Within r2SCAN, of the electrons alone, at long wavelengths, B4 MgS is found to have a n_max − n_min of 0.023 and a n of 1.939. When MgS (Fm-3m) is measured, the refractive index is 2.271 (at 589 nm, 298 K).
triclinic Al3Sm5BaSi9ON20 (No. 1) was studied in HSE06, of the electrons alone, at long wavelengths, where its n_max − n_min equals 0.023 and its n equals 2.174.
Ba4Ti3O10 (I4/mmm) was studied in r2SCAN, of the electrons alone, at long wavelengths, where its n_max − n_min equals 0.049 and its n equals 2.316.
YScO3 (Pnma) was studied in r2SCAN, of the electrons alone, at long wavelengths, where its n_max − n_min equals 0.053 and its n equals 2.085.